formula & symmetry & system & theory & remark & result \\
\hline
copper germanide (Cu$_7$Ge) & Fm$\bar{3}$m, no. 225 & - & GFN1-xTB (tight binding) & - & lowest Γ-point phonon frequency excluding acoustic modes (imaginary reported as negative) 57.30 cm⁻¹ \\
R$\bar{3}$m RbTbS$_2$(0001) with a P$\bar{3}$m1 AgScSe$_2$(0001) overlayer & - & - & r2SCAN+rVV10 & - & work of separation 1.16 J m⁻²; shortest interfacial contact distance 2.40 angstrom; interfacial dipole energy 3.63 eV \\
P42/nmc ZrO2(001) on I-42m Cu2ZnGeSe4(001) & - & - & r2SCAN+rVV10 & - & work of separation 0.36 J m⁻²; shortest interfacial contact distance 2.09 angstrom; interfacial dipole energy -0.52 eV \\
chromium silver selenide (CrAg$_3$Se$_4$) & P$\bar{4}$3m, no. 215 & Zn$_{Ag}$, 1 in 12 & PBEsol+DMFT & - & largest persistent d-electron local moment in the paramagnet 2.151 μ_B; maximum instantaneous local moment of a d shell 2.698 μ_B \\
barium gallium telluride (BaGa$_2$Te$_4$) & Cccm, no. 66 & - & r2SCAN+SOC & The undoped crystal's own electrons and holes change the coefficient by 10 μV/K or more up to 10¹⁸ per cm³ at 600 K and up to 10¹⁹ at 900 K, and the second set's often at heavier doping and lower temperature too. Those values, of which some even have their sign reversed, hang on the gap, and on giving electrons and holes the same relaxation time. r2SCAN usually makes a gap too narrow. HSE06 gives these bands a gap of 0.95 eV & intrinsic a-axis thermopower at room temperature -419 uV/K; intrinsic a-axis thermopower at 600 K -207 uV/K; intrinsic a-axis thermopower at 900 K -141 uV/K; intrinsic Seebeck coefficient along the b axis at room temperature -611 uV/K; intrinsic Seebeck coefficient along the b axis at 600 K -309 uV/K; intrinsic Seebeck coefficient along the b axis at 900 K -215 uV/K \\
Cu$_2$S$_3$Si & Cmc2$_1$, no. 36 & F$_{S}$, site 4a at 0 0.34 0.84, in the growth that favours it most & r2SCAN with HSE06 band edges & - & defect formation energy with E$_F$ halfway between the VBM and CBM 1.66 eV \\
Cs2TcBr2Cl4 & C2/m & - & r2SCAN+rVV10 & - & NN Tc–Cl separation 2.37 angstrom; NN Tc–Br separation 2.52 angstrom; NN Cs–Cl separation 3.58 angstrom \\
Ba$_2$O$_{17}$P$_6$ & P2$_1$/c, no. 14 & - & DFT (r2SCAN) & - & volume per atom 18.2 Å³/atom \\
AlScSr$_{2}$S$_{5}$ & Cmc2$_{1}$, orthorhombic & at 300 K & DFT (r2SCAN) & - & phonon frequency below which 50% of the heat is carried 49 cm⁻¹; phonon frequency below which 90% of the heat is carried 181 cm⁻¹ \\
intermetallic Y$_2$Zr$_3$Ni$_4$ & P2$_1$/c, no. 14 & - & DFT (r2SCAN) & - & mean Bader charge on yttrium atoms 1.55 e; mean Bader charge on zirconium atoms 1.20 e; mean Bader charge on nickel atoms -1.68 e \\
AsCa$_2$NiO$_6$ & P2$_1$/m, no. 11 & - & r2SCAN+U & - & m$_h$ at 5° to the (001) plane normal 4.8 m_e; hole effective mass along [010] 5.9 m_e; hole band mass in a direction inclined at 5° to [100] 6.4 m_e \\
mercury rhenium oxide (Hg$_5$Re$_2$O$_{10}$) & P2$_1$/c, no. 14 & - & r2SCAN+rVV10 & - & stiffness matrix element C$_{44}$ 14.1 GPa; stiffness matrix element C$_{55}$ 22.2 GPa; stiffness matrix element C$_{66}$ 16.3 GPa; stiffness matrix element C$_{15}$ 10.0 GPa; stiffness matrix element C$_{25}$ 17.4 GPa; stiffness matrix element C$_{35}$ 5.4 GPa \\
As$_3$Co$_4$Sb$_9$ & R$\bar{3}$, no. 148 & - & hybrid DFT (HSE06) & - & calculated min. direct gap 0.72 eV \\
titanium silver gold phosphide (TiAgAu$_2$P$_5$) & Pmmm, no. 47 & - & r2SCAN+rVV10 & the magnetic order is undecided & max. atomic moment 0.23 μ_B; saturation magnetization 0.02 T; magnitude of the spin polarisation P at the Fermi energy 21 %; FM stabilisation energy against the most favourable competing order 0.0 meV per magnetic atom \\
AgBiOSe & P4/nmm, no. 129 & -1.5% biaxial strain in the (110) plane & DFT (r2SCAN) & - & lowest Γ-point phonon frequency excluding acoustic modes (imaginary reported as negative) 27.59 cm⁻¹ \\
C$_{18}$H$_{18}$N$_8$NiO$_2$ & P$\bar{1}$, no. 2 & - & r2SCAN+rVV10 & - & m*$_h$ (20° off [101]) 12 m_e; hole band mass in a direction inclined at 17° to [100] 24 m_e \\